O7 Sc3 V1 in #20 was studied in r2SCAN with spin–orbit coupling, where its undoped thermopower at 900 K with ∇T along a equals 839 μV/K, its undoped thermopower at 900 K with ∇T along b equals 549 μV/K and its thermoelectric power of the undoped crystal parallel to the c axis at 900 K equals -609 μV/K.